{"compound": "AuHfPd2", "space_group": "P4/mmm", "method": "MACE-MPA-0 (machine-learned potential)", "volume of the unit cell [Å³]": 69.31, "number of atoms in the cell": 4}